DFT results

[rev-vdW-DF2] AuGaSe2 (gold gallium selenide) [P-4m2, #115]: volume of the conventional unit cell = 101.9 Å³, number of formula units Z = 1
[r2SCAN] thallic bromide (TlBr3) [Cccm, #66]: volume of the conventional unit cell (64 atoms) = 2218 Å³, volume per atom = 34.65 Å³